First-principles data

Co₃Pt₄Cu in P4/mmm
functional: LDA+SOC
net magnetic moment: 6.53 μB/formula unit

Ba₂FeInO₅ in Cmc2₁
functional: r²SCAN+U
magnetic moment: 0.00 μB/formula unit